Simulation summary

Task: estimate the r²SCAN+rVV10 result for C10H7NO2 (P-1).
Answer: n(N 2p) per atom summed over filled states 3.5 and nitrogen 2p band centre (filled states only, valence band top at zero) -4.19 eV

Task: estimate the r²SCAN+rVV10 result for Ba3Sn2Bi2 (C2/m).
Answer: n(Ba 5p) per atom summed over filled states 6.0, Ba 5p-band center vs. EF (occupied states) -14.15 eV, n(Sn 5s) per atom summed over filled states 1.7, Sn 5s-band center vs. EF (occupied states) -7.04 eV, n(Sn 5p) per atom summed over filled states 3.2 and Sn 5p-band center vs. EF (occupied states) -2.15 eV

Q: What does DFT (r2SCAN) give for Pr3Tl5 (Cmcm)?
A: The n(Pr 5d) per atom summed over filled states is 2.2, the Pr 5d-band center vs. EF (occupied states) is -1.75 eV, the n(Tl 6s) per atom summed over filled states is 1.3, the Tl 6s-band center vs. EF (occupied states) is -6.46 eV, the n(Tl 6p) per atom summed over filled states is 1.9 and the Tl 6p-band center vs. EF (occupied states) is -2.05 eV.

Q: What does DFT (r2SCAN) give for YPd2Al2 (I4/mmm)?
A: The n(Y 4d) per atom summed over filled states is 1.8, the Y 4d-band center vs. EF (occupied states) is -2.35 eV, the n(Pd 4d) per atom summed over filled states is 9.3, the Pd 4d-band center vs. EF (occupied states) is -3.89 eV, the n(Al 3p) per atom summed over filled states is 2.2 and the Al 3p-band center vs. EF (occupied states) is -3.44 eV.

Task: estimate the r²SCAN+rVV10 result for KCa2Cd2Sb3 (Pnma).
Answer: n(Sb 5p) per atom summed over filled states 4.8 and antimony 5p band centre (filled states only, valence band top at zero) -2.09 eV

Q: What does DFT (r2SCAN) give for Na2CaRuO4 (Imma)?
A: The n(Ru 4d) per atom summed over filled states is 6.0, the ruthenium 4d band centre (filled states only, valence band top at zero) is -3.39 eV, the n(O 2p) per atom summed over filled states is 5.1 and the oxygen 2p band centre (filled states only, valence band top at zero) is -3.55 eV.

Q: What does DFT (r2SCAN) give for TlEuMo2O8 (Pbcn)?
A: The n(Tl 6s) per atom summed over filled states is 1.9, the thallium 6s band centre (filled states only, valence band top at zero) is -1.95 eV, the n(Tl 6p) per atom summed over filled states is 0.4, the thallium 6p band centre (filled states only, valence band top at zero) is -2.83 eV, the n(Eu 5d) per atom summed over filled states is 1.1 and the europium 5d band centre (filled states only, valence band top at zero) is -3.27 eV.

Task: estimate the r²SCAN+U result for SrGe2VO7 (C2).
Answer: n(Ge 4s) per atom summed over filled states 0.5, germanium 4s band centre (filled states only, valence band top at zero) -8.05 eV, n(Ge 4p) per atom summed over filled states 1.0, germanium 4p band centre (filled states only, valence band top at zero) -4.92 eV, n(V 3d) per atom summed over filled states 2.9 and vanadium 3d band centre (filled states only, valence band top at zero) -3.18 eV

Task: estimate the r²SCAN+rVV10 result for C10H14B2CdCl4N2O4 (P-1).
Answer: n(Cl 3p) per atom summed over filled states 5.7 and chlorine 3p band centre (filled states only, valence band top at zero) -1.01 eV

Q: What does DFT (r2SCAN) give for PdCu3Zn (C2/m)?
A: The n(Pd 4d) per atom summed over filled states is 9.5, the Pd 4d-band center vs. EF (occupied states) is -3.21 eV, the n(Cu 3d) per atom summed over filled states is 9.8, the Cu 3d-band center vs. EF (occupied states) is -2.80 eV, the n(Zn 3d) per atom summed over filled states is 10 and the Zn 3d-band center vs. EF (occupied states) is -7.52 eV.

Task: estimate the DFT (r2SCAN) result for Ca3Pd4Zn4 (Immm).
Answer: n(Pd 4d) per atom summed over filled states 9.7, Pd 4d-band center vs. EF (occupied states) -3.02 eV, n(Zn 3d) per atom summed over filled states 10 and Zn 3d-band center vs. EF (occupied states) -7.37 eV

Q: What does r²SCAN+rVV10 give for C4H8BNaO4 (C2/c)?
A: The n(H 1s) per atom summed over filled states is 0.7, the hydrogen 1s band centre (filled states only, valence band top at zero) is -5.14 eV, the n(B 2p) per atom summed over filled states is 1.1, the boron 2p band centre (filled states only, valence band top at zero) is -5.94 eV, the n(C 2p) per atom summed over filled states is 2.7 and the carbon 2p band centre (filled states only, valence band top at zero) is -5.33 eV.

Q: What does DFT (r2SCAN) give for L12 Cu3Al (Pm-3m)?
A: The n(Cu 3d) per atom summed over filled states is 9.7, the Cu 3d-band center vs. EF (occupied states) is -3.53 eV, the n(Al 3p) per atom summed over filled states is 2.7 and the Al 3p-band center vs. EF (occupied states) is -4.11 eV.

Q: What does r²SCAN+U give for Na2CuPd2O6 (C2/m)?
A: The n(Cu 3d) per atom summed over filled states is 9.2, the copper 3d band centre (filled states only, valence band top at zero) is -3.39 eV, the n(Pd 4d) per atom summed over filled states is 7.9, the palladium 4d band centre (filled states only, valence band top at zero) is -3.92 eV, the n(O 2p) per atom summed over filled states is 5.0 and the oxygen 2p band centre (filled states only, valence band top at zero) is -3.21 eV.

Task: estimate the DFT (r2SCAN) result for Pt3Au2Ga8 (Cmmm).
Answer: n(Pt 5d) per atom summed over filled states 9.0, Pt 5d-band center vs. EF (occupied states) -4.13 eV, n(Au 5d) per atom summed over filled states 9.5, Au 5d-band center vs. EF (occupied states) -5.85 eV, n(Ga 4s) per atom summed over filled states 1.2 and Ga 4s-band center vs. EF (occupied states) -6.82 eV

Q: What does DFT (r2SCAN) give for Zr2Cr3Fe (C2/m)?
A: The n(Zr 4d) per atom summed over filled states is 3.1, the Zr 4d-band center vs. EF (occupied states) is -1.81 eV, the n(Cr 3d) per atom summed over filled states is 5.0, the Cr 3d-band center vs. EF (occupied states) is -2.03 eV, the n(Fe 3d) per atom summed over filled states is 6.6 and the Fe 3d-band center vs. EF (occupied states) is -2.84 eV.